Calculated properties

Task: estimate the r²SCAN result for YPd7P2 [I4/mmm, #139].
Answer: CIELAB lightness L* 78, CIELAB a* -1, CIELAB b* (+ yellow, − blue) 4 and CIE 1976 a,b chroma 4